DFT results

| formula | symmetry | system | theory | remark | computed band gap [eV] |
|---|---|---|---|---|---|
| Cu3ZnMn4O12 | Im-3 | - | hybrid DFT (HSE06) | - | 1.3 |
| potassium copper magnesium fluoride (K<sub>4</sub>Cu<sub>3</sub>MgF<sub>12</sub>) | Cmmm, orthorhombic | - | hybrid DFT (HSE06) | - | 1.5 |
| hexagonal La(OH)<sub>3</sub> | P6<sub>3</sub>/m, hexagonal | - | GW (G0W0@r2SCAN) | - | 6.5 |
| CdAl<sub>4</sub>SbAs<sub>3</sub>Se | Pm, monoclinic | - | mBEEF | - | 1.4 |
| Ba<sub>2</sub>AlSiP | P2<sub>1</sub>/m, monoclinic | (0 1 0) surface, 13.0 Å thick layer | hybrid DFT (HSE06) | - | 0.7 |
| palladium niobium sulfide (PdNb<sub>4</sub>S<sub>8</sub>) | P6<sub>3</sub>/mmc, hexagonal | - | DFT (r2SCAN) | - | 0.0 |
| KErSnCl6 | P312 | - | hybrid DFT (HSE06) | 4f levels left out | 4.7 |
| barium uranium chloride (BaUCl<sub>6</sub>) | R-3, rhombohedral | - | hybrid DFT (HSE06) | - | 3.3 |